Crystal	Space group	Theory	Remark	Magnetic moment per formula unit [μB]
monoclinic Ni2NaO4	P21/m, No. 11	r2SCAN+U	the magnetic order is undecided	1.00
BaZn2F6	P63/mcm	r2SCAN	-	0.00
orthorhombic MnAs (manganese arsenide)	Pnma, No. 62	PBEsol	-	1.59
tetragonal NbNa2CsSe4	I-42m, No. 121	PBE	-	0.00
Hf3CdB4	R-3m	r2SCAN	-	0.00
monoclinic MnBiLi4O6	C2, No. 5	r2SCAN+U	-	0.00
rock-salt indium monotelluride	-	PBEsol	-	0.00
LuRu2Ge2	I4/mmm	r2SCAN	-	0.00